Simulation summary

According to HSE06 with spin–orbit coupling, p-type transport in tetragonal GaInAg2Se4 (space group I-4, no. 82) has a S (600 K, doping 1e+18 cm⁻³) of 595 μV/K, a S (600 K, doping 1e+19 cm⁻³) of 399 μV/K, a S (600 K, doping 1e+20 cm⁻³) of 223 μV/K and a S (600 K, doping 1e+21 cm⁻³) of 97 μV/K.
According to CHGNet 0.3.0 (machine-learned potential), L12 Ni3Ge ((111) plane strained biaxially by -1.5%) has a ΔE vs. the undeformed cell of 3.320 meV/atom and an average in-plane stress (tensile positive) of -2.964 GPa.
According to r2SCAN+rVV10 with HSE06 band edges, a bromine antisite on the iodine site (Br(I)) in orthorhombic PbIBr (space group Pnma, no. 62) (growth conditions giving the lowest defect formation energy) has an energy of defect formation with the Fermi level at the gap centre of 0.08 eV.
At the r2SCAN+rVV10 level, LiSrIn2Cl5 (space group Cmc21) shows an occupation n_5s per In atom of 1.9, an occupied In 5s band center relative to the valence band maximum of -2.42 eV, an occupation n_5p per In atom of 0.8, an occupation n_3p per Cl atom of 5.6 and an occupied Cl 3p band center relative to the valence band maximum of -3.16 eV.
According to DFT (r2SCAN), tetragonal IrYbGe3 (space group I4mm, no. 107) has a N(EF) of 0.44 per eV per atom.
According to DFT (r2SCAN), rhombohedral Co8TaZrHf2 (space group R3m, no. 160) has a computed Eg^SOC of 0.00 eV.
At the DFT (r2SCAN) level, triclinic RuGdO4 (space group P-1, no. 2) (at T = 300 K) shows a single-grain lattice thermal conductivity κl (a axis, 100 nm grain) of 3.0 W/m-K, a κL along b in a single 100 nm grain of 3.4 W/m-K and a grain-interior phonon thermal conductivity parallel to c at 100 nm grain size of 1.7 W/m-K.
According to DFT (r2SCAN), Ca2TiPd3As4 (space group P-4m2) has a cell volume per atom of 19.3 Å3/atom.
At the r2SCAN+rVV10 level, BiFeO3(11-20) on Na2S(110) shows a minimum interfacial distance of 2.14 Å.
According to DFT (r2SCAN), monoclinic Al4Cu2Y3 (space group C2/m, no. 12) has an average partial charge on yttrium by Bader partitioning of 1.57 e, an average partial charge on copper by Bader partitioning of -1.66 e and an average partial charge on aluminum by Bader partitioning of -0.35 e.
At the DFT (r2SCAN) level, monoclinic HgLaGe (space group C2/m, no. 12) shows a dip position in the reflection spectrum of 520 nm and a dip reflectivity R_dip of 43 %.
At the DFT (r2SCAN) level, cubic Pt2Ca2O7 (space group Fd-3m, no. 227) shows a total magnetic moment per atom of 0.18 μ_B/atom.
At the vdW-DF2 level, tetragonal perovskite NbKO3 shows a computed Eg (direct) of 2.415 eV.
According to DFT (r2SCAN), trigonal Co5Ge (space group P-3m1, no. 164) has a total magnetic moment per atom of 1.48 μ_B/atom.
According to r2SCAN+SOC, monoclinic In4Y3LaS12 (space group Pm, no. 6) (remark: doubtful: the cell and its end members may not have kept one structure) has an alloy formation enthalpy from the Pnma parent compounds YInS3 and LaInS3 of 2.865 meV/atom.
At the LAK level, TaWZr2C4 (space group Pmm2) shows an enthalpy of formation of -0.09 eV per atom.
According to DFT (r2SCAN), monoclinic CrZr2Si2 (space group C2/m, no. 12) has a d ln M/d ln V of 1.42 and an inverse volume compressibility of 138 GPa.
At the GAM level, rhombohedral Re2SSeTe2 (space group R3m, no. 160) shows a density of states N(E) averaged over approximately EF ± 0.2 eV of 0.870 states/eV per atom.
According to DFT (r2SCAN), triclinic CuGeF6 (space group P-1, no. 2) has an a-axis length of 4.822 Å, a lattice parameter b of 4.926 Å, a c-axis lattice parameter of 5.174 Å, a calculated density of 4.471 g cm⁻³ and an average nearest-neighbor distance ⟨dNN⟩ of 1.821 Å.
At the r2SCAN+SOC level, In6P4SbAs (space group Cm) (+1.5% biaxial strain in the (010) plane) (remark: doubtful: the gap is so narrow that the bands may be crossed or inverted) shows a computed Eg (direct) of 0.070 eV.
According to r2SCAN+rVV10 shifted to the HSE06 gap, triclinic C10H9AgF3N3O3S (space group P-1, no. 2) has a refractive index n (λ → ∞) of 1.66, a high-frequency dielectric constant of 2.74, a real refractive index (589 nm) of 1.68, a long-wavelength refractive-index anisotropy of 0.213, a birefringence value (Δn) at λ = 589 nm of 0.231 and an Abbe number Vd of 39.
According to r2SCAN with spin–orbit coupling, electrons in BiGa3(BO3)4 (space group R32) has a S (300 K, doping 1e+18 cm⁻³) of -724 μV/K, a S (300 K, doping 1e+19 cm⁻³) of -526 μV/K, a S (300 K, doping 1e+20 cm⁻³) of -328 μV/K and a S (300 K, doping 1e+21 cm⁻³) of -131 μV/K.
According to r2SCAN+U, cubic VCrSr2O6 (space group Fm-3m, no. 225) has an effective mass of electrons of 0.94 m_0.
According to DFT (r2SCAN), tetragonal Ga4CoY2Ge2 (space group I4/mmm, no. 139) has a Vzz at the Y nucleus of 1.03 ×10²¹ V/m², an Y quadrupolar asymmetry parameter ηQ of 0.00, a Vzz at the Co nucleus of 0.88 ×10²¹ V/m², a Co quadrupolar asymmetry parameter ηQ of 0.00, a magnitude of CQ(Co) of 8.94 MHz and a highest zero-field quadrupole resonance frequency of the Co nuclei of 1.92 MHz.